ordered NaBr<sub>0.25</sub>Cl<sub>0.75</sub> in Pm-3m; rSCAN; hole mass (harmonic mean over directions) 1.231 m_e; energy of mixing from NaCl and NaBr in the Fm-3m structure 10.19 meV/atom
cubic indium(III) phosphide in F-43m; DFT (PBE); hole mass (harmonic mean over directions) 0.127 m_e; vs experiment: hole mass = 0.6 m_e (298 K, density-of-states)
KLiTe in P4/nmm, pressure: 4 GPa; vdW-DF-C09 (remark: doubtful); hole mass (harmonic mean over directions) 0.589 m_e
3C-silicon carbide in F-43m, +2% uniaxial strain parallel to [110]; DFT-LDA; hole mass (harmonic mean over directions) 0.514 m_e; energy relative to the unstrained cell 5.875 meV/atom; uniaxial stress, positive in tension 9.211 GPa; vs experiment: unstrained SiC (3C, F-43m): hole mass = 0.45 m_e
HfZr<sub>2</sub>SiO<sub>8</sub> in I-4, under +3% shear between [001] and [100]; DFT (PBE); hole mass (harmonic mean over directions) 2.343 m_e; energy relative to the unstrained cell -0.229 meV/atom; shear stress -0.146 GPa
half-Heusler HfPtGe, +0.8% uniaxial strain parallel to [001]; DFT (PBEsol); hole mass (harmonic mean over directions) 0.310 m_e; shear modulus (Hill average) 65.45 GPa; Young's modulus (Hill average) 173.2 GPa; energy relative to the unstrained cell 0.396 meV/atom; uniaxial stress, positive in tension 1.034 GPa; Poisson's ratio (Hill average) 0.323
lanthanum tantalate (LaTaO<sub>4</sub>) in P-4m2; DFT (PBEsol); hole mass (harmonic mean over directions) 9.305 m_e
PbTiO3 in P4mm; r2SCAN meta-GGA; hole mass (harmonic mean over directions) 0.513 m_e